According to DFT (r2SCAN), CuZn₂P₂O₈ (space group P1̄) has a total magnetic moment per formula unit of 0.00 μB. At the r2SCAN+rVV10 level, AuSr₆N (space group C2/m) shows a total magnetic moment per formula unit of 0.4 μB. At the hybrid DFT (HSE06) level, Fe4CoGa (space group P4/mmm) shows a total magnetic moment per formula unit of 13.16 μB. At the DFT (r2SCAN) level, Mn4FeGe3 (space group P-31m) shows a total magnetic moment per formula unit of 15.00 μB. According to DFT (r2SCAN), Ag₄Mg₂Ac (space group I4/mmm) has a total magnetic moment per formula unit of 0.00 μB. At the DFT (r2SCAN) level, Mn3Fe3Co2Ni4 (space group Pmm2) shows a total magnetic moment per formula unit of 27.8 μB. According to r2SCAN+rVV10, Sn2P2S6 (space group Pc) has a total magnetic moment per formula unit of 0.00 μB. At the DFT (r2SCAN) level, FeO2H (space group R-3m) shows a total magnetic moment per formula unit of 0.00 μB. At the r2SCAN+rVV10 level, CS₂ (space group Cmce) shows a total magnetic moment per formula unit of 0.00 μB. At the r2SCAN+rVV10 level, GeSiS₃ (space group P2₁/c) shows a total magnetic moment per formula unit of 0.00 μB. At the DFT (PBEsol) level, Mn₃TaSc₂ (space group P4/mmm) (remark: doubtful; another spin order may be lower) shows a total magnetic moment per formula unit of 3.39 μB. At the hybrid DFT (HSE06) level, MnPdLaGe₂ (space group I4̄m2) shows a total magnetic moment per formula unit of 4.45 μB. At the DFT (PBEsol) level, Al₂PtTi (space group Fm3̄m) (remark: another spin order may be lower) shows a total magnetic moment per formula unit of 2.08 μB. According to r2SCAN+U, CoCuYRaO₅ (space group P4/nmm) has a total magnetic moment per formula unit of 0.00 μB. At the HLE17 level, FeLiI₄ (space group I4̄) (remark: not the ground state) shows a total magnetic moment per formula unit of 5.00 μB. At the DFT (PBE) level, NaCl-type TbSe (remark: other calculations of this phase find no net moment) shows a total magnetic moment per formula unit of 5.57 μB. According to r2SCAN+rVV10, usovite (Al₂MgCaBa₂F₁₄) has a total magnetic moment per formula unit of 0.00 μB. At the PBEsol+SOC level, Ni₄Pt (space group I4/m) shows a total magnetic moment per formula unit of 2.75 μB. At the PBEsol+SOC level, rock-salt NpTe (remark: other calculations of this phase find no net moment) shows a total magnetic moment per formula unit of 3.79 μB. At the DFT (r2SCAN) level, PtPdMgLu (space group F4̄3m) shows a total magnetic moment per formula unit of 0.00 μB. At the DFT (r2SCAN) level, CrVB₈ (space group P2/m) shows a total magnetic moment per formula unit of 0.00 μB. According to DFT (r2SCAN), IrNi₃ (space group I4/mmm) has a total magnetic moment per formula unit of 3.05 μB. At the DFT (r2SCAN) level, VTiAgO₅ (space group Pnma) shows a total magnetic moment per formula unit of 0.00 μB. According to revPBE+D3, paramelaconite (Cu₄O₃) (remark: in its own antiferromagnetic order) has a total magnetic moment per formula unit of 0.00 μB.